Calculated properties

TiAuIn in F-43m | GW (G0W0@r2SCAN) | quasiparticle weight at valence top 0.68 | quasiparticle weight at conduction bottom 0.69 | computed band gap with spin-orbit coupling 0.38 eV
C24H28Ni2 in P-1 | hybrid DFT (HSE06) | computed least direct gap 2.23 eV
Eu<sub>3</sub>(BO<sub>3</sub>)<sub>2</sub> in C2/c, for T = 300 K | DFT (r2SCAN) | frequency below which heat is carried (50%) 45 cm-1 | frequency below which heat is carried (90%) 109 cm-1
Zr6PTe29 in Amm2 | r2SCAN+rVV10 | computed gap between filled and empty levels 0.000 eV
HfFe2Si2 in Pbcm, (011) surface, ending in Hf over Si | DFT (r2SCAN) | surface energy 1.85 J/m²
AuSi(310) surface in Cmcm | DFT (r2SCAN) | work function 4.63 eV
mullite-type Bi<sub>2</sub>Al<sub>4</sub>O<sub>9</sub>, Fe incorporated on the Al sublattice (Fe<sub>Al</sub>), 4e site at (0, 0, 0.26), most favorable growth conditions for the defect | r2SCAN with HSE06 band edges | formation energy with Fermi level at valence band top (charge -1) 4.05 eV
C<sub>4</sub>H<sub>5</sub>N<sub>5</sub>O<sub>2</sub> in P2<sub>1</sub>/c | r2SCAN+rVV10 | electrons per atom (filled shells, C 2p) 2.5 | band centre from the valence band top (filled shells, C 2p) -5.32 eV | electrons per atom (filled shells, H 1s) 0.4 | band centre from the valence band top (filled shells, H 1s) -6.92 eV | electrons per atom (filled shells, O 2p) 4.9 | band centre from the valence band top (filled shells, O 2p) -2.74 eV
NaGaH<sub>4</sub> in Cmcm | r2SCAN shifted to the HSE06 gap | refractive index at 589 nm (along a) 1.70 | refractive index at 589 nm (along b) 1.72 | refractive index at 589 nm (along c) 1.68
Ti3NiBi in P21/m | DFT (r2SCAN) | states at Fermi level with spin-orbit coupling 0.56 per eV per atom
Pd<sub>2</sub>HfTaSe<sub>6</sub> in C2/m | r2SCAN+rVV10 | volume 23.3 Å³ per atom
LiCu<sub>5</sub>I<sub>6</sub> in P3m1 | hybrid DFT (HSE06) | computed band gap 3.10 eV
AgRu in P4/mmm | DFT (PBEsol) | net moment 0.00 μB per atom
K<sub>3</sub>Nb<sub>3</sub>O<sub>6</sub>(BO<sub>3</sub>)<sub>2</sub> in P-62m | DFT (r2SCAN) | energy above hull 0.0 meV/atom | cohesive energy 6.16 eV/atom | density 3.85 g/cm³
C13H14BrNO2S2 in P-1 | r2SCAN+rVV10 | distance to the next valence band 0.01 eV
CaAu<sub>2</sub>Bi in Amm2 | DFT (r2SCAN) | energy of formation -0.51 eV per atom
EuAgSeF in P4/nmm, uniaxial strain ∥ [110]: +1% | DFT (PBEsol) | lowest optical phonon at the zone centre (negative if imaginary) 48.15 cm⁻¹
MnP3O9 in P-1 | r2SCAN+U | mean Bader charge (Mn) 1.98 e | mean Bader charge (P) 3.88 e | mean Bader charge (O) -1.51 e
amorphous La40Sr35Zr17Hf8 oxide | r2SCAN+rVV10 (remark: a learned potential made the glass) | Cahill-Pohl minimum thermal conductivity at 300 K 0.71 W/(m K) | Cahill-Pohl minimum thermal conductivity at high temperature 0.76 W/(m K) | longitudinal speed of sound 4.44 km/s | transverse speed of sound 2.24 km/s
Ag<sub>2</sub>SO<sub>4</sub>(001)/hexagonal GaN(11-20) heterojunction | r2SCAN+rVV10 with HSE06 band edges | valence offset (film less substrate) -0.318 eV | conduction offset (film less substrate) -0.354 eV
Pm-3m HoMg(100) on I-42d AgAlTe2(101) | r2SCAN+rVV10 (remark: this method failed a lab check: work of separation) | work of separation 2.11 J/m²
Sr<sub>3</sub>PtO<sub>6</sub> in R-3, for T = 600 K | DFT (r2SCAN) | median free path (heat carriers) 27 nm | median speed (heat carriers) 2.4 km/s | median lifetime (heat carriers) 10 ps
K<sub>3</sub>TlMn<sub>2</sub>Cl<sub>9</sub> in P-3m1 | r2SCAN+U+rVV10 | states at the Fermi level per eV per atom of its element (Tl 6s) 0.50 | states at the Fermi level per eV per atom of its element (Tl 6p) 0.00 | states at the Fermi level per eV per atom of its element (Mn 3d) 0.042 | states at the Fermi level per eV per atom of its element (Cl 3p) 0.055
C12H15Cl2NO2S in Cc | r2SCAN+rVV10 | energy above hull 223 meV/atom | cohesive energy 4.57 eV/atom | density 1.52 g/cm³